CuIn₂Se₄ (I4̄) / r2SCAN+rVV10 / resistivity times mean free path along worst axis: 25.1 ×10⁻¹⁶ Ω m²
VMo₂B₄ (Immm) / r2SCAN meta-GGA / magnetic moment: 0.00 μB/atom